Crystal  Symmetry  Case  Theory  Remark  Result
manganese disilicide  I4/mcm  -  RPA@PBEsol  doubtful: it includes the strain energy of another functional's geometry  enthalpy of formation -0.17 eV per atom
V3Al on amorphous Al2O3  -  -  r2SCAN  a learned potential made the glass; this method failed a lab check: effective work function on HfO₂  effective gate work function φm,eff 3.75 eV
Mn2CoInC  P4/mmm  -  r2SCAN  -  ε″ (interband, 0.5 eV) 46; ε″ (interband, 0.75 eV) 35; ε″ (interband, 1 eV) 28; ε″ (interband, 1.25 eV) 20; ε″ (interband, 1.5 eV) 18; ε″ (interband, 2 eV) 12
Y8TiB12CO2  P-3m1  -  r2SCAN  -  theoretical energy gap 0.00 eV
Mg2Rh  P-62m  -  PBEsol  -  density of states within about 0.4 eV of the Fermi energy 0.353 states/eV per atom
Zr2Zn2Ga  C2/m  -  r2SCAN  -  unscreened Drude ħω_p 2.95 eV; minimum unscreened ħω_p over polarizations 2.49 eV; lowest plasmon energy 15.32 eV; absorptance averaged over the solar spectrum in the opaque limit 46 %; fraction of daylight transmitted by a 10-nm-thick film 28 %; width of the hyperbolic region 0.00 eV
KTmSiS4  P21  -  r²SCAN shifted to the HSE06 gap  -  589 nm index of refraction with vibration direction nearly normal to (001) 2.15; b-axis refractive index at 589 nm 2.20; refractive index n at 3° from [100] (λ = 589 nm) 2.25
BiMnO(PO4)  P-1  at 300 K  r²SCAN+U  -  intragrain lattice thermal conductivity along a for a grain size of 100 nm 2.0 W/(m·K); intragrain lattice thermal conductivity along b for a grain size of 100 nm 1.9 W/(m·K); c-axis κph within one 100 nm crystallite 2.1 W/(m·K)
Sn2BiTe  R-3m  -  Meep, on r²SCAN+rVV10  -  wire-grid extinction ratio (ER) at λ = 193 nm 18.3 dB; WGP transmission T (λ = 193 nm) 28 %
Nb3S5Te  Cm  -  r²SCAN+D3(BJ)  -  incompressibility 46 GPa
AgAl3As2Se2  P-4m2  -  PBEsol, with the gap widened to HSE06's  -  electronic dielectric constant with a scissor shift to the HSE06 band gap 6.9; ε_static (Eg widened to the HSE06 value) 9.1
InGe2NbO8  I-4m2  -  r2SCAN  -  position of the strongest Raman peak 378 cm^-1; percent of the area under the Raman spectrum due to the strongest band 18; Raman scattering efficiency S of the strongest mode 100 ×10⁻⁹ per cm per sr; Raman scattering efficiency dS/dΩ summed over all modes 570 ×10⁻⁹ per cm per sr; average electronic contribution to the dielectric constant 4.55